HSE06 gives tetragonal HfZrAg (I4mm) (remark: doubtful: it includes the strain energy of another functional's geometry) a formation energy of -0.10 eV per atom. B3LYP gives cubic zirconium tungstate (P2<sub>1</sub>3) a formation energy of -2.76 eV per atom. r²SCAN+rVV10 predicts that tetragonal Tl<sub>4</sub>TeCl<sub>2</sub> (I-42d) has a formation energy of -0.81 eV per atom. r²SCAN+rVV10 gives hexagonal lutetium(III) iodide (P6<sub>3</sub>/mmc) a formation energy of -1.40 eV per atom. Measurements on LuI3 (R-3) find a formation enthalpy of -556 kJ/mol (298 K). r²SCAN+rVV10 predicts that tetragonal Ra<sub>3</sub>Hf<sub>2</sub>Se<sub>7</sub> (I4/mmm) has a formation energy of -1.96 eV per atom. r2SCAN predicts that AgMoAsO6 (P-31c) has a formation energy of -1.37 eV per atom. PBEsol predicts that orthorhombic SnHg<sub>3</sub>S<sub>4</sub> (Amm2) has a formation energy of -0.14 eV per atom. PBEsol predicts that orthorhombic ordered K<sub>0.5</sub>Rb<sub>0.5</sub>MgAgTe<sub>2</sub> (C222) has a formation energy of -0.75 eV per atom. r2SCAN gives TiTaN2 (P4/mmm) a formation energy of -1.50 eV per atom. PBEsol predicts that triclinic Zr<sub>10</sub>CrW (P-1) has a formation energy of 0.08 eV per atom. r2SCAN predicts that tetragonal SrLa<sub>3</sub>V<sub>4</sub>O<sub>16</sub> (P-4m2) has a formation energy of -3.10 eV per atom. r2SCAN gives orthorhombic ZrCoSn (Pnma) a formation energy of -0.38 eV per atom.